rhombohedral Al4C3 in R-3m, +3.38% shear strain between [1-100] and [0001]
functional: DFT-HSE06
calculated lowest direct band-gap energy E_dir: 2.909 eV